Within r2SCAN+rVV10, cubic titanium(II) chloride (TiCl<sub>2</sub>) in Fm-3m is found to have a magnetic moment per atom of 0.67 μB per atom.

orthorhombic MDH (Mg(OH)<sub>2</sub>) in Pmc2<sub>1</sub> was studied in r2SCAN+rVV10, where its magnetic moment per atom equals 0.00 μB per atom.

ZnAsO2Cl in P4mm was studied in r2SCAN+D4, where its magnetic moment per atom equals 0.00 μB per atom.

Within r²SCAN, Os4PtBe3 in P4/mmm is found to have a magnetic moment per atom of 0.00 μB per atom.

Within optB86b-vdW, anti-K2NiF4-type K<sub>4</sub>OBr<sub>2</sub> is found to have a magnetic moment per atom of 0.00 μB per atom.

Within r2SCAN+rVV10, Pb2GeS3 in P21/m is found to have a magnetic moment per atom of 0.00 μB per atom.

monoclinic CoMnSe<sub>4</sub> in P2/m was studied in r²SCAN (remark: the magnetic order is undecided), where its magnetic moment per atom equals 0.39 μB per atom.

Within r²SCAN, orthorhombic CoNi<sub>3</sub>B<sub>2</sub> in Fmm2 is found to have a magnetic moment per atom of 0.00 μB per atom.

Within r²SCAN, K2AuTl in Cmcm is found to have a magnetic moment per atom of 0.00 μB per atom.

Within r2SCAN+D4, hexagonal IrTeBr in P6<sub>3</sub>mc is found to have a magnetic moment per atom of 0.00 μB per atom.

Within r²SCAN, rhombohedral Mg<sub>2</sub>Rh<sub>3</sub>Al<sub>2</sub> in R-3m is found to have a magnetic moment per atom of 0.00 μB per atom.

Within r²SCAN, tetragonal CsNi<sub>2</sub>S<sub>2</sub> in I4/mmm (remark: the magnetic order is undecided) is found to have a magnetic moment per atom of 0.00 μB per atom.

Ba3NbN3 in P63/m was studied in GGA-PBEsol, where its magnetic moment per atom equals 0.00 μB per atom.

Within r2SCAN+U, tetragonal KAgNi<sub>2</sub>F<sub>6</sub> in P4/mmm is found to have a magnetic moment per atom of 0.00 μB per atom.

Within r2SCAN+rVV10, orthorhombic germanium(IV) oxide (GeO<sub>2</sub>) in Ama2 is found to have a magnetic moment per atom of 0.00 μB per atom.

Within r²SCAN, orthorhombic GeSiO<sub>4</sub> in Cmcm is found to have a magnetic moment per atom of 0.00 μB per atom.